Computed values

| compound | symmetry | system | theory | energy of cleavage [J m-2] |
|---|---|---|---|---|
| trigonal TaNbAgS₄ | P3m1, trigonal | 2D sheet, 1 layer | r2SCAN+D3(BJ)-ATM | 0.36 |
| trigonal MgMn₂O₈ | P3̄m1, trigonal | 2D sheet, 1 layer | r2SCAN+D3(BJ) | 0.32 |
| monoclinic In₇GaSe₈ | Cm, monoclinic | 2D sheet, 1 layer | r2SCAN+D3(BJ)-ATM | 0.22 |
| hexagonal SnZnSeTe | P6₃mc, hexagonal | 2D sheet, 1 layer | rVV10 | 0.37 |
| monoclinic ZrSnSSe₃ | Pm, monoclinic | 2D sheet, 2 layers | SevenNet-0+D3(BJ) (machine-learned potential) | 0.35 |
| monoclinic WMoS₂Se₂ | P2/m, monoclinic | 2D sheet, 1 layer | PET-MAD-S 1.6+D3(BJ) (machine-learned potential) | 0.45 |
| monoclinic CaMnCl₆ | C2, monoclinic | 2D sheet, 1 layer | rVV10 | 0.22 |
| monoclinic AsSBr | P2₁/m, monoclinic | 2D sheet, 2 layers | r2SCAN+D3(BJ) | 0.24 |
| trigonal NiSe₂ | P3̄m1, trigonal | 2D sheet, 3 layers | optB86b-vdW | 0.72 |
| monoclinic PbMn₂Br₆ | C2/m, monoclinic | 2D sheet, 2 layers | SevenNet-0+D3(BJ) (machine-learned potential) | 0.20 |
| NbSe2I2 | C2/m | sheet, 1 layer | PET-OMAD-S+D3(BJ) (machine-learned potential) | 0.51 |
| TiS2 | C2/m | sheet, 3 layers | rVV10 | 0.43 |